Calculated properties

1. Zr4GeC2Bi (P-6m2): r2SCAN number of electrons in occupied 4d states per Zr atom 3.0, number of electrons in occupied 4s states per Ge atom 1.5, occupied Ge 4s band center relative to the Fermi level -8.55 eV, number of electrons in occupied 4p states per Ge atom 2.8, occupied Ge 4p band center relative to the Fermi level -2.55 eV, number of electrons in occupied 2p states per C atom 3.3
2. rock-salt KF(100)/tetragonal AuI(001) stack: r2SCAN+rVV10 work of separation per unit area 0.191 J m⁻², shortest nearest-neighbor distance across the interface 3.20 Å, interface dipole -0.484 eV
3. Zn2TiHf (P4mm): PBEsol+DMFT calculated E_g 0.0 eV
4. K3ScI6O18 (P-1): r2SCAN mean atoms-in-molecules (AIM) charge on K 0.88 e, mean atoms-in-molecules (AIM) charge on Sc 2.19 e, mean atoms-in-molecules (AIM) charge on I 2.70 e, mean atoms-in-molecules (AIM) charge on O -1.17 e
5. PbCuPr (P63/mmc): r2SCAN + spin-orbit coupling (remark: The undoped crystal's own electrons and holes change the coefficient by 10 μV/K or more up to 10²¹ per cm³ at 300 K, up to 10²¹ at 600 K and up to 10²¹ at 900 K, and the second set's often at heavier doping and lower temperature too. Those values, of which some even have their sign reversed, hang on the overlap, and on giving electrons and holes the same relaxation time. r2SCAN can close a real gap. In the DFT code and without spin-orbit coupling, HSE06 gives these bands no gap) Seebeck coefficient along a at zero doping and T = 300 K -9 uV/K, Seebeck coefficient along a at zero doping and T = 600 K -19 uV/K, Seebeck coefficient along a at zero doping and T = 900 K -24 uV/K, intrinsic Seebeck coefficient along the c axis at room temperature 5 uV/K, intrinsic Seebeck coefficient along the c axis at 600 K -1 uV/K, intrinsic Seebeck coefficient along the c axis at 900 K -14 uV/K
6. PtYbGe2 (Immm): r2SCAN Yb 5d partial density of states at the Fermi level per eV per Yb atom 0.29, Yb 4f partial density of states at the Fermi level per eV per Yb atom 1.05, Pt 5d partial density of states at the Fermi level per eV per Pt atom 0.19, Ge 4s partial density of states at the Fermi level per eV per Ge atom 0.025, Ge 4p partial density of states at the Fermi level per eV per Ge atom 0.23
7. NiAgRu2 (P4mm): MACE-MPA-0 (machine-learned potential) incompressibility 158 GPa
8. PdS2O8 (C2/m), temperature: 300 K: r2SCAN+rVV10 isochoric heat capacity Cv 2.06 MJ/(m³ K)
9. NbSe5 (Cmcm): r2SCAN+rVV10 heat of formation -0.5 eV atom⁻¹
10. amorphous Si82Zn18 oxide: r2SCAN+rVV10 (remark: a learned potential made the glass) electronic dielectric constant ε_el 2.28, static dielectric constant 4.81
11. Sc2MnNi3 (P63/mmc): MACE-MPA-0 (machine-learned potential) G_H 55.04 GPa, Hill-averaged Young's modulus 143.5 GPa, elastic stiffness constant C11 207.6 GPa, elastic stiffness constant C12 71.30 GPa, elastic stiffness constant C13 82.84 GPa, elastic stiffness constant C33 204.4 GPa
12. amorphous Se35Te33Ge32: r2SCAN+rVV10 (remark: a learned potential made the glass) harmonic heat capacity at 100 K 0.195 J/(g K), harmonic heat capacity at 150 K 0.227 J/(g K), harmonic heat capacity at 200 K 0.243 J/(g K), harmonic heat capacity at 250 K 0.251 J/(g K), harmonic heat capacity at room temperature 0.256 J/(g K), harmonic heat capacity at 400 K 0.261 J/(g K)
13. cubic SiC2N4(111)/hexagonal MoTe2(0001) stack: r2SCAN+rVV10 shortest nearest-neighbor distance across the interface 2.67 Å
14. Ge2SiSe6 (C2/c): r2SCAN+rVV10 second-order elastic constant C44 14.9 GPa, second-order elastic constant C55 21.1 GPa, second-order elastic constant C66 31.5 GPa, second-order elastic constant C15 9.9 GPa, second-order elastic constant C25 5.7 GPa, second-order elastic constant C35 -3.4 GPa
15. MgCuAgSiTe4 (Pc): HSE06 calculated E_g 1.8 eV
16. YScGa4 (F-43m): r2SCAN Y 4d partial density of states at the Fermi level per eV per Y atom 0.58, Sc 3d partial density of states at the Fermi level per eV per Sc atom 0.69, Ga 4s partial density of states at the Fermi level per eV per Ga atom 0.021, Ga 4p partial density of states at the Fermi level per eV per Ga atom 0.16
17. Ni5Se8 (F-43m): r2SCAN (remark: metallic, and in good metals electrons carry most of the heat) bulk/shear modulus ratio 2.57, speed of longitudinal sound waves 4.14 km s⁻¹, shear sound velocity 2.10 km s⁻¹, mean acoustic wave velocity 2.35 km s⁻¹, Debye temperature θ_D 264 K, minimum lattice thermal conductivity κ_min 0.66 W/m·K
18. PbCsBr3 (R-3c), (0001) in-plane biaxial strain of -3%: LDA elastic strain energy 6.469 meV per atom, mean biaxial stress (tension positive) -0.868 GPa
19. CuMn4V5 (P4/mmm), P = 9 GPa: r2SCAN cell volume per atom 11 Å3/atom
20. Zn2TiWO6 (R3): r2SCAN+U minimum titanium–oxygen bond distance d_min 1.93 Å, minimum zinc–oxygen bond distance d_min 1.94 Å, minimum tungsten–oxygen bond distance d_min 2.02 Å
21. delafossite PtCoO2(0001)/hexagonal BN(0001) stack: r2SCAN+rVV10 shortest nearest-neighbor distance across the interface 2.08 Å, interface dipole 1.72 eV
22. Mg3FeSi2O8 (Pmc21): r2SCAN+U CBM effective mass 0.60 m₀
23. AlCu5 (F-43m): HSE06 lowest optical-branch frequency at the BZ center (negative for an imaginary mode) -36.15 cm-1
24. monoclinic HfO2, Zr–Zr complex (ZrHf–ZrHf): r2SCAN binding energy E_b (Zr_Hf^{×} + Zr_Hf^{×} → (Zr_Hf–Zr_Hf)^{×}, energy cost of separating the pair) 0.00 eV, binding energy E_b (Zr_Hf′ + Zr_Hf^{×} → (Zr_Hf–Zr_Hf)′, energy cost of separating the pair) 0.10 eV
25. Dy2ZnS4 (Pnma): r2SCAN mean atoms-in-molecules (AIM) charge on Dy 2.01 e, mean atoms-in-molecules (AIM) charge on Zn 0.95 e, mean atoms-in-molecules (AIM) charge on S -1.24 e
26. PtSrBaGe (R3m): r2SCAN+rVV10 Im ε_inter at ħω = 0.5 eV 47, Im ε_inter at ħω = 0.75 eV 45, Im ε_inter at ħω = 1 eV 25, Im ε_inter at ħω = 1.25 eV 19, Im ε_inter at ħω = 1.5 eV 13, Im ε_inter at ħω = 2 eV 6.8
27. Zr4NbC5 (I4/mmm), (001) surface, ending in ZrC over ZrC and NbC: r2SCAN half the trace of the surface stress tensor (tensile positive) 2.8 N/m
28. FePd12Pt3 (P4/mmm): r2SCAN + spin-orbit coupling spin contribution to the magnetization 0.40 T
29. SnSc2N (P63/mmc): PBEsol heat of formation -1.4 eV atom⁻¹
30. Cs2Pb2(CO3)TeF2 (P-6m2): HSE06 calculated direct gap E_g^dir 2.07 eV
31. Mo3TiS4Se2Te2 (Cm): rVV10 heat of formation -0.7 eV atom⁻¹
32. YOF (P21/c), Hf atom occupying an Y lattice site (HfY), optimal growth conditions for forming the defect: r2SCAN with HSE06 band edges formation energy at the VBM for charge state +1 -4.23 eV, formation energy at the VBM for charge state 0 1.48 eV, formation energy at the VBM for charge state -1 7.44 eV